Computed values

diffusion Monte Carlo on cohesion (with LDA's fixed nodes) predicts that tetragonal Ba3Sc2O5Cl2 (I4/mmm) has a DMC cohesive energy of 5.86 eV/atom.

diffusion Monte Carlo on cohesion (with LDA's fixed nodes) gives rhombohedral Ba2MgC6O6N6 (R-3) a DMC cohesive energy of 5.87 eV/atom.